Calculated properties

We ran r2SCAN on MgY3O (Pm-3m) and found that its polycrystalline transverse sound velocity is 3.405 km/s and its θD^el is 396.3 K.
When Hg2Zn2Se3Te (Cm, #8) ((001) plane strained biaxially by -2.4%) is calculated with HSE06, the calculated minimum direct band gap is 0.700 eV.
We ran r²SCAN+U and HSE06 on MnF4 (I41/a, #88) and found that its total (electronic + ionic) dielectric constant is 5.2.
We ran r²SCAN+rVV10 on C24H44Cu2O10 (P-1) and found that its modulus of elasticity in shear is 4.9 GPa, its modulus of elasticity is 12.4 GPa, its Poisson's coefficient ν is 0.26, its mass per unit volume is 1.42 g/cc, its bulk modulus −V(∂P/∂V) is 7.7 GPa and its A^U is 0.88.
When Rb2TaBr4Cl2 (C2/m, #12) is calculated with r²SCAN+rVV10, the formation energy relative to the convex hull is 11 meV/atom, the E_coh is 3.72 eV per atom, the mass per unit volume is 4.51 g/cc and the formation enthalpy with spin-orbit coupling is -1.658 eV per atom.
When neutral antisite Ta on the Mo sublattice (site 5 of 5) in TaWMo14 (P4/mmm, #123) (32-atom supercell, elemental reference states) is calculated with r²SCAN-L (remark: doubtful: it includes the strain energy of another functional's geometry), the defect formation enthalpy ΔHf is -0.36 eV.
We ran r²SCAN+rVV10 on C3H9AsN6O4 (P-1, #2) and found that its hole effective mass at 3 degrees from the direction perpendicular to the bc plane is 4.7 m_0 and its hole mass 12° off the (010) normal is 20 m_0.
We ran r²SCAN with spin–orbit coupling on holes in TlNbOBr4 (C2) and found that its Seebeck coefficient at 600 K and a carrier concentration of 1e+18 cm⁻³ is 578 uV/K, its Seebeck coefficient at 600 K and a carrier concentration of 1e+19 cm⁻³ is 381 uV/K, its Seebeck coefficient at 600 K and a carrier concentration of 1e+20 cm⁻³ is 200 uV/K and its Seebeck coefficient at 600 K and a carrier concentration of 1e+21 cm⁻³ is 83 uV/K.
We ran r2SCAN on BaPd2P4 (I4/mmm) and found that its average Ba Bader charge is 1.40 e, its average Pd Bader charge is -0.22 e and its average P Bader charge is -0.24 e.
When substitutional C on the O site in beta-NaGaO2 (4a site at x = 0.04, y = 0.59, z = 0.36, growth conditions giving the lowest defect formation energy) is calculated with r²SCAN with HSE06 band edges (remark: further charges may be stable), the energy of formation for net charge +2 with the electron chemical potential at the VBM is -0.26 eV, the energy of formation for net charge +1 with the electron chemical potential at the VBM is 2.03 eV, the energy of formation for net charge 0 with the electron chemical potential at the VBM is 3.86 eV, the energy of formation for net charge -1 with the electron chemical potential at the VBM is 7.70 eV and the energy of formation for net charge -2 with the electron chemical potential at the VBM is 13.07 eV.
When CuNiI4 (C2, #5) is calculated with r²SCAN+U+rVV10, the saturation magnetization is 0.072 T and the spin polarization at EF is 59 %.
When CsK2InCl4 (P2/m, #10) is calculated with r²SCAN+rVV10, the formation energy relative to the convex hull is 75 meV/atom, the E_coh is 3.25 eV per atom and the mass per unit volume is 2.92 g/cc.